Simulation summary

HfCuCsSe3 (space group Cmcm), elements: metals by DFT (r2SCAN) => ΔE for the lowest-energy site swap of two unlike atoms 1.97 eV
AlCo4Fe (space group C2/m) by DFT (r2SCAN) => ΔE for the lowest-energy site swap of two unlike atoms -0.05 eV